ScGa2Ge(101) surface in P4/mmm
functional: r2SCAN meta-GGA
surface energy: 0.85 J/m²

SnNb2O6 in C2/c, (001) surface, 11.1 Å film
functional: DFT (PBEsol)
surface energy: 0.74 J/m²

Sc4Al2O in I4/mmm
functional: r2SCAN meta-GGA
shear modulus: 38 GPa
Young's modulus: 99 GPa

Ba2SrTe3 in Immm
functional: r²SCAN+rVV10
bulk over shear modulus: 1.70
longitudinal sound speed: 3.46 km/s
transverse sound speed: 1.99 km/s
mean sound speed: 2.21 km/s
Debye temperature: 190 K
minimum lattice thermal conductivity: 0.35 W/(m K)

Y2PdCu3 in Pmm2
functional: r2SCAN meta-GGA
plasma frequency: 4.87 eV
rms Fermi velocity: 5.35 ×10⁵ m/s
resistivity times mean free path: 12.2 ×10⁻¹⁶ Ω m²
lowest plasma frequency: 3.91 eV
highest plasma frequency: 5.29 eV
resistivity times mean free path along best axis: 10.4 ×10⁻¹⁶ Ω m²

Pt3Zn/β-Ga2O3 (100) contact
functional: r²SCAN with HSE06 band edges
remark: this method failed its lab check
electron barrier: 0.68 eV
hole barrier: 3.50 eV

Y2CrMnSi2C in Cm
functional: r2SCAN meta-GGA
mean spins with what they induce (Cr): 2.05 μB
mean spins with what they induce (Mn): 2.4 μB

Sb3Ga3N5As in P3m1, +0.5% biaxial strain in the (0001) plane
functional: r²SCAN+D3(BJ)
density of states within about 0.4 eV of the Fermi level: 0.211 states/eV per atom
energy relative to the unstrained cell: 0.518 meV/atom
mean in-plane stress, positive in tension: 1.221 GPa

SrGa2Si2O8 feldspar, at 300 K
functional: r2SCAN meta-GGA
cubic forces at classical thermal displacements percent of harmonic: 14
four phonon percent of heat carrying phonons scattering: 20
tunnelling percent of conductivity: 49

BiGeTe3 in R-3
functional: evGW0
computed band gap: 0.67 eV

VPd2Au2 in I4/mmm
functional: r2SCAN meta-GGA
magnetic moment: 0.00 μB per atom

Tl4MgCl6 in R-3c
functional: r²SCAN+rVV10
quadrupole coupling size (Cl): 5.14 MHz
highest NQR line (Cl): 2.71 MHz